Computed values

Mn₂O₆V (space group P4₂/mnm), at 300 K / r²SCAN+U / frequency below which heat is carried in 100 nm grains (50%): 167 cm-1 / frequency below which heat is carried in 100 nm grains (90%): 331 cm-1